Calculated properties

With r²SCAN, we obtain for Pb2Pd3S2 in I213 a conventional cell volume of 591.4 Å³, a number of atoms in the cell of 28 and a volume per atom of 21.12 Å³.
Calculations on BiSbO4 in Cmmm with PET-OMat-S (machine-learned potential) yield a conventional cell volume of 176.9 Å³, a number of atoms in the cell of 12 and a volume per atom of 14.74 Å³.
Calculations on GeSb (germanium antimonide) in P4/mmm with PBE yield a conventional cell volume of 50.71 Å³ and a number of atoms in the cell of 2.
Calculations on NbO2 (niobium dioxide) in Fmm2 with SCAN+rVV10 yield a conventional cell volume of 148.4 Å³ and a number of formula units Z of 4.
With r²SCAN, we obtain for FeSb2 (iron diantimonide) in Pnnm a conventional cell volume of 126.3 Å³ and a number of atoms in the cell of 6.
Calculations on AlBeAu in F-43m with r²SCAN yield a conventional cell volume (Z = 4) of 193.0 Å³.
With BEEF-vdW, we obtain for ScNbF7 in P42nm a conventional cell volume of 258.1 Å³ and a number of formula units Z of 2.
Calculations on SnIn2Rh2 in P4/mbm with PBEsol yield a conventional cell volume of 182.9 Å³ and a number of formula units Z of 2.
With PBEsol, we obtain for rock-salt ScP in Fm-3m a conventional cell volume of 144.6 Å³ and a number of atoms in the cell of 8.
With LDA, we obtain for ordered In0.25Al0.75As0.75Sb0.25 in Cm a conventional cell volume (16 atoms) of 404.6 Å³ and a volume per atom of 25.29 Å³.
With r²SCAN, we obtain for Hg2MgO3 in Pmm2 a conventional cell volume (12 atoms) of 183.6 Å³ and a volume per atom of 15.30 Å³.
Calculations on AuCs4Cl3 in Cmmm with r2SCAN+rVV10 yield a conventional cell volume of 679.0 Å³ and a number of formula units Z of 2.
With HSE06, we obtain for NbTaTiC3 in P-3m1 a conventional cell volume of 128.3 Å³ and a number of formula units Z of 2.
With LDA, we obtain for Heusler Co2TiSn in Fm-3m a conventional cell volume (Z = 4) of 209.4 Å³.
With PBE, we obtain for LiAlSi2N4 in Cmc21 a conventional cell volume (Z = 4) of 313.3 Å³.
With HSE06, we obtain for Ta3W2 in C2/m a conventional cell volume of 170.2 Å³ and a number of atoms in the cell of 10.
With PBE0, we obtain for HoCoO3 (holmium cobaltite) in Pnma a conventional cell volume (Z = 4) of 200.6 Å³.
With r2SCAN+rVV10, we obtain for Pb4SnS5 in C2/m a conventional cell volume (20 atoms) of 516.4 Å³ and a volume per atom of 25.82 Å³.
Calculations on ZrBr (zirconium monobromide) in C2/m with PBE yield a conventional cell volume (40 atoms) of 1017 Å³.
Calculations on Al6PtCoNb4 in P-3m1 with MACE-MPA-0 (machine-learned potential) yield a conventional cell volume of 186.2 Å³ and a number of atoms in the cell of 12.
With PBEsol, we obtain for Co4B3 in C2/c a conventional cell volume (28 atoms) of 224.7 Å³.
With EAM (force field), we obtain for TiMo in Cmmm (remark: doubtful: it relaxed to a cell whose proportions differ from the given one's by over 8%) a conventional cell volume of 66.07 Å³ and a number of formula units Z of 2.
With PBE, we obtain for Mn4Zn3CaO12 in Im-3 a conventional cell volume of 390.4 Å³, a number of formula units Z of 2 and a volume per atom of 9.760 Å³.
With r²SCAN, we obtain for Zn17ScY in R3m a conventional cell volume (hexagonal axes, Z = 3) of 864.7 Å³.